triclinic As2Pd13 [P-1, #2] was studied in DFT-r2SCAN, where its nearest neighbours (Pd–As) equals 2.39 Å and its nearest neighbours (Pd–Pd) equals 2.67 Å.